Computed values

compound, space group, method, formation energy [eV/atom]
InAuTe2, R3m, r2SCAN meta-GGA, -0.27
UEu2SrO6, P2_1/c, r2SCAN meta-GGA, -3.40
Bi2Ag37, P-3, r2SCAN meta-GGA, 0.02
Y8As3PTe3, R-3m, r2SCAN+rVV10, -1.62